monoclinic Cd3Al3Sb3SO2 (Cm, no. 8) by DFT-PBEsol -> unit cell volume (Z = 2) 564.3 Å³, volume per atom 23.51 Å³
tetragonal Sn2CGe (P-4m2, no. 115) by MACE-MPA-0 (machine-learned potential) -> cell volume V 89.00 Å³, number of atoms in the cell 4
monoclinic Zn4Hg4TeSSe6 (Pm, no. 6) by DFT-r2SCAN -> cell volume V (16 atoms) 420.1 Å³
monoclinic ordered Mo0.5W0.5S3 (C2/m, no. 12) by DFT (LDA) -> cell volume (16 atoms) 289.6 Å³
tetragonal Cd3SSe2 (I-4m2, no. 119) by DFT (LDA) -> conventional cell volume (Z = 2) 317.4 Å³, volume per atom 26.45 Å³
monoclinic Ag2Ga2TeS3 (C2, no. 5) by DFT-HSE06 -> unit cell volume 381.1 Å³, number of formula units Z 2
tetragonal UMn2Si2 (I4/mmm, no. 139) by DFT-r2SCAN -> unit cell volume (Z = 2) 166.2 Å³
TiW5AlCu (Pmm2) by HSE12s -> cell volume (8 atoms) 120.3 Å³
orthorhombic Pb2FeO5 (Cmcm, no. 63) by r2SCAN+U -> unit cell volume (Z = 4) 478.1 Å³
orthorhombic SrZnAl (Pnma, no. 62) by DFT-r2SCAN -> unit cell volume (12 atoms) 290.6 Å³
α-Sn (Fd-3m) by optB88-vdW -> unit cell volume 299.9 Å³, number of atoms in the cell 8, volume per atom 37.49 Å³
monoclinic KBaBO3 (C2/m, no. 12) by DFT-r2SCAN -> conventional cell volume 370.3 Å³, number of atoms in the cell 24
monoclinic RbCuMoBr6 (C2, no. 5) by r2SCAN+U+rVV10 -> unit cell volume (18 atoms) 588.8 Å³
ZrSn (Cmcm) by DFT-PBEsol -> unit cell volume 179.0 Å³, number of formula units Z 4
monoclinic K5Sb4 (C2/m, no. 12) by DFT-r2SCAN -> volume of the unit cell 717.3 Å³, number of formula units Z 2
hexagonal Ba3BPO7 (P63mc, no. 186) by PET-OMAD-S (machine-learned potential) -> cell volume V (Z = 2) 382.8 Å³
monoclinic MnBiTe3 (C2/m, no. 12) by rev-vdW-DF2 -> unit cell volume 598.4 Å³, number of formula units Z 4, volume per atom 29.92 Å³
orthorhombic Sc3Hf2Sn3 (Pnma, no. 62) by DFT-r2SCAN -> cell volume 738.6 Å³, number of atoms in the cell 32
tetragonal Y3AuZn2 (P4/mmm, no. 123) by DFT-r2SCAN -> unit-cell volume 136.5 Å³, number of atoms in the cell 6, volume per atom 22.74 Å³
tetragonal WCuAl2 (P4/mmm, no. 123) by OFR2 -> cell volume 55.30 Å³, number of atoms in the cell 4
tetragonal CaPtCuGa2 (I-4m2, no. 119) by PET-OMAD-S (machine-learned potential) -> unit cell volume (Z = 2) 178.1 Å³, volume per atom 17.81 Å³
tetragonal YSi2 by DFT-PBEsol -> cell volume 224.0 Å³, number of atoms in the cell 12, volume per atom 18.67 Å³
tetragonal LaAg2Sn2 (I4/mmm, no. 139) by PET-MAD-S 1.6 (machine-learned potential) -> unit cell volume (Z = 2) 245.4 Å³
tetragonal CrN (I4/mmm, no. 139) by LAK -> unit cell volume (Z = 2) 37.24 Å³
monoclinic Bi4As2S3 (C2/m, no. 12) by HSE06+D3 -> conventional cell volume (Z = 4) 912.2 Å³
trigonal ordered AlP0.75Sb0.25 (P3m1, no. 156) by DFT-PBEsol -> cell volume (8 atoms) 179.2 Å³, volume per atom 22.40 Å³
tetragonal Ra2TeF2 (I4/mmm, no. 139) by r2SCAN+rVV10 -> unit cell volume (10 atoms) 286.2 Å³, volume per atom 28.62 Å³
CuAu-ordered Ga2PAs by DFT-PBE -> unit-cell volume 90.37 Å³, number of formula units Z 1
Mn5Os (Amm2) by MACE-MPA-0 (machine-learned potential) -> unit-cell volume 139.5 Å³, number of atoms in the cell 12, volume per atom 11.62 Å³
monoclinic Fe2GaCrO6 (Pc, no. 7) by r2SCAN+U -> unit cell volume 198.8 Å³, number of formula units Z 2
TaNiAl2 (I-4m2) by optB86b-vdW -> unit cell volume (8 atoms) 116.9 Å³, volume per atom 14.61 Å³
cubic Ti2MnOs (Fm-3m, no. 225) by DFT-PBE -> unit-cell volume (Z = 4) 226.0 Å³, volume per atom 14.12 Å³